Computed values

r²SCAN run on Ag2OsSc8 [#12], 189Os Mössbauer spectrum finished: Os isomer shift relative to a ¹⁸⁹Ir source = -1.93 mm/s
r²SCAN run on CoZrSc2 [#63] finished: CIELAB lightness L* = 78, CIELAB a* (+ red, − green) = -2, CIELAB b* (+ yellow, − blue) = 2, CIELAB chroma = 3
r2SCAN+rVV10 run on MgCa4N [#63] finished: electric field gradient (EFG) Vzz at nitrogen nuclei = 1.11 ×10²¹ V/m², η of the EFG at N = 0.21, N NQCC (absolute value) = 0.551 MHz, highest pure quadrupole resonance frequency of nitrogen = 0.443 MHz
r²SCAN run on RhCaGe [#129] finished: λ at the reflectance dip = 420 nm, reflectivity at the bottom of the spectral dip = 37 %